According to r2SCAN+rVV10, Sc2Br2Cl (C2/m, No. 12) has a nearest neighbours (Sc–Cl) of 2.50 Å and a nearest neighbours (Sc–Br) of 2.64 Å. According to DFT (r2SCAN), ordered Hf0.75Ti0.25Zn (P4/mmm, No. 123) has a nearest neighbours (Ti–Zn) of 2.72 Å and a nearest neighbours (Hf–Zn) of 2.83 Å. At the DFT (r2SCAN) level, V2CrMn (F-43m, No. 216) shows a nearest neighbours (V–Cr) of 2.56 Å, a nearest neighbours (V–Mn) of 2.56 Å and a nearest neighbours (V–V) of 2.56 Å. At the DFT (r2SCAN) level, Cd3O2S (Cc, No. 9) shows a nearest neighbours (Cd–O) of 2.19 Å and a nearest neighbours (Cd–S) of 2.51 Å. At the DFT (r2SCAN) level, La8CoRhIr2 (P2/m) shows a nearest neighbours (La–Co) of 2.72 Å, a nearest neighbours (La–Ir) of 2.84 Å and a nearest neighbours (La–Rh) of 2.84 Å. According to DFT (r2SCAN), CsB3O3F2(OH)2 (P21/c) has a nearest neighbours (H–O) of 0.97 Å, a nearest neighbours (B–O) of 1.36 Å, a nearest neighbours (B–F) of 1.41 Å and a nearest neighbours (Cs–F) of 3.03 Å. At the r2SCAN+rVV10 level, MoO(AsF6)F3 (P2_1/c, No. 14) shows a nearest neighbours (Mo–O) of 1.64 Å, a nearest neighbours (As–F) of 1.71 Å and a nearest neighbours (Mo–F) of 1.80 Å. At the r2SCAN+rVV10 level, Ca(SCN)2·4H2O (P3221) shows a nearest neighbours (O–H) of 0.97 Å, a nearest neighbours (C–N) of 1.17 Å, a nearest neighbours (C–S) of 1.64 Å and a nearest neighbours (Ca–O) of 2.41 Å. According to DFT (r2SCAN), Sc5Ni4Rh (P4/mmm, No. 123) has a nearest neighbours (Sc–Ni) of 2.73 Å and a nearest neighbours (Sc–Rh) of 2.77 Å. At the DFT (r2SCAN) level, SrRh2F11 (I4/mcm, No. 140) shows a nearest neighbours (Rh–F) of 1.83 Å and a nearest neighbours (Sr–F) of 2.52 Å. At the DFT (r2SCAN) level, Y2ScRh5Si2 (P4/mbm, No. 127) shows a nearest neighbours (Rh–Si) of 2.39 Å, a nearest neighbours (Y–Si) of 2.82 Å and a nearest neighbours (Sc–Rh) of 2.84 Å. At the r2SCAN+rVV10 level, SrTe3 (P-42_1m, No. 113) shows a nearest neighbours (Te–Te) of 2.82 Å and a nearest neighbours (Sr–Te) of 3.52 Å. At the r2SCAN+rVV10 level, Fr2NaBiI6 (Fm-3m, No. 225) shows a nearest neighbours (Bi–I) of 3.05 Å, a nearest neighbours (Na–I) of 3.07 Å and a nearest neighbours (Fr–I) of 4.32 Å. At the DFT (r2SCAN) level, FrAlH2 (Cmcm, No. 63) shows a nearest neighbours (Al–H) of 1.67 Å and a nearest neighbours (Fr–H) of 3.08 Å. At the r2SCAN+rVV10 level, TlCa2BiCl8 (P2/m, No. 10) shows a nearest neighbours (Ca–Cl) of 2.69 Å, a nearest neighbours (Bi–Cl) of 2.70 Å and a nearest neighbours (Tl–Cl) of 3.03 Å. According to DFT (r2SCAN), K3(B12H12)I (R-3m, No. 166) has a nearest neighbours (B–H) of 1.20 Å, a nearest neighbours (K–H) of 2.94 Å and a nearest neighbours (H–I) of 3.32 Å. According to DFT (r2SCAN), Ti3Ga2Al3 (Pmmm, No. 47) has a nearest neighbours (Ti–Al) of 2.70 Å, a nearest neighbours (Ga–Al) of 2.73 Å and a nearest neighbours (Ti–Ga) of 2.78 Å. At the DFT (r2SCAN) level, Cs2SiB4O9 (C2, No. 5) shows a nearest neighbours (B–O) of 1.36 Å, a nearest neighbours (Si–O) of 1.61 Å and a nearest neighbours (Cs–O) of 3.08 Å. At the DFT (r2SCAN) level, Li3Sc3ZrSe8 (R-3m, No. 166) shows a nearest neighbours (Zr–Se) of 2.70 Å, a nearest neighbours (Sc–Se) of 2.71 Å and a nearest neighbours (Li–Se) of 2.78 Å. According to DFT (r2SCAN), Mg2Pd8P (P4/mmm) has a nearest neighbours (Pd–P) of 2.41 Å, a nearest neighbours (Mg–Pd) of 2.77 Å and a nearest neighbours (Pd–Pd) of 2.77 Å. According to DFT (r2SCAN), Sr2AuGeSi2 (Fmmm) has a nearest neighbours (Si–Si) of 2.35 Å, a nearest neighbours (Au–Si) of 2.43 Å, a nearest neighbours (Ge–Si) of 2.43 Å and a nearest neighbours (Sr–Ge) of 3.32 Å. At the DFT (r2SCAN) level, Cs3Ac(AsO4)2 (P-3m1, No. 164) shows a nearest neighbours (As–O) of 1.66 Å, a nearest neighbours (Ac–O) of 2.48 Å and a nearest neighbours (Cs–O) of 2.83 Å. At the r2SCAN+U+rVV10 level, Cs3TlCr2Br9 (P-3m1, No. 164) shows a nearest neighbours (Cr–Br) of 2.53 Å, a nearest neighbours (Tl–Br) of 3.04 Å and a nearest neighbours (Cs–Br) of 3.79 Å. At the DFT (r2SCAN) level, La2Pd4AuSn3 (P-4m2) shows a nearest neighbours (Pd–Sn) of 2.58 Å, a nearest neighbours (Pd–Au) of 2.70 Å and a nearest neighbours (La–Pd) of 3.43 Å.